Simulation summary

When the V_Se defect in CuScHfSe4 (Imma) (8i site, fractional coordinates 0.24, 0.25, 0.01, growth regime where this defect forms most readily) is calculated with r2SCAN with HSE06 band edges (remark: further charges may be stable), the energy of defect formation with the Fermi level at the gap centre is 2.10 eV. We ran r2SCAN+rVV10 with HSE06 band edges on the F_O defect in Pd(IO3)2 (Pbca) (Wyckoff position 8c at (0.24, 0.72, 0.29), chemical potentials set by the host's decomposition phases) and found that its energy of defect formation with the Fermi level at the gap centre is 1.00 eV. When the Mg_La defect in BaLa2PtO5 (P4/mbm) (at the allowed chemical potentials that minimize its formation energy) is calculated with r2SCAN with HSE06 band edges (remark: further charges may be stable), the energy of defect formation with the Fermi level at the gap centre is 0.67 eV. When the Dy_i defect in rhombohedral DyOF (at the allowed chemical potentials that minimize its formation energy) is calculated with r2SCAN with HSE06 band edges, the energy of defect formation with the Fermi level at the gap centre is 1.42 eV. When the Ge_As defect in SiAs4Se8 (F-43m) (at the allowed chemical potentials that minimize its formation energy) is calculated with r2SCAN+rVV10 with HSE06 band edges, the energy of defect formation with the Fermi level at the gap centre is 0.39 eV. We ran r2SCAN with HSE06 band edges on interstitial H in GaAl2As3 (Cc) (in the growth that favours it most) and found that its energy of defect formation with the Fermi level at the gap centre is 2.04 eV. We ran r2SCAN+rVV10 with HSE06 band edges on Sr on Ag's site in AgCuGa2Te2Se2 (C2) (in the growth that favours it most) and found that its energy of defect formation with the Fermi level at the gap centre is 1.80 eV. We ran r2SCAN+rVV10 with HSE06 band edges on interstitial H in K2GeSe3 (P-1) (in the growth that favours it most) and found that its energy of defect formation with the Fermi level at the gap centre is 1.41 eV. We ran r2SCAN+rVV10 with HSE06 band edges on Mg on Ga's site in MgGa2Se2S2 (R-3m) (in the growth that favours it most) and found that its energy of defect formation with the Fermi level at the gap centre is 0.57 eV. We ran r2SCAN with HSE06 band edges on the Na_As defect in Na3AsS3 (P2_13) (at the allowed chemical potentials that minimize its formation energy) and found that its energy of defect formation with the Fermi level at the gap centre is 0.84 eV. We ran r2SCAN+rVV10 with HSE06 band edges on the K_Ba defect in BaGeSiS4 (P2_1/m) (at the allowed chemical potentials that minimize its formation energy) (remark: further charges may be stable) and found that its energy of defect formation with the Fermi level at the gap centre is 0.03 eV. We ran r2SCAN+rVV10 with HSE06 band edges on Te vacancy in HgCd3Te4 (I-42m) (in the growth that favours it most) (remark: further charges may be stable) and found that its energy of defect formation with the Fermi level at the gap centre is 1.77 eV.